First-principles data

P213 PtAl(100) on P21/c ZrO2(11-1) by r²SCAN+rVV10 (remark: this method failed a lab check: work of separation) => work of separation per unit area 1.24 J/m2
CaLaMg₂Ni (P4/mmm) by r2SCAN => average QTAIM atomic volume of Ca 21.1 Å^3, average QTAIM atomic volume of La 30.7 Å^3, average QTAIM atomic volume of Mg 19.4 Å^3, average QTAIM atomic volume of Ni 46.4 Å^3
BiClCrO₄ (C2/m) by r2SCAN => 6s orbital population per Bi atom (occupied states) 1.8, VBM-referenced center of mass of the occupied Bi 6s partial DOS -7.98 eV, 6p orbital population per Bi atom (occupied states) 1.2, VBM-referenced center of mass of the occupied Bi 6p partial DOS -3.76 eV, 3d orbital population per Cr atom (occupied states) 3.9, VBM-referenced center of mass of the occupied Cr 3d partial DOS -3.93 eV
ScMg8Pt6 (R-3) by r2SCAN => absorption cross section per unit volume of a small sphere in water from 400 to 700 nm 20 μm²/μm³, absorption cross section per unit volume of a small sphere in water from 700 to 1350 nm 5.7 μm²/μm³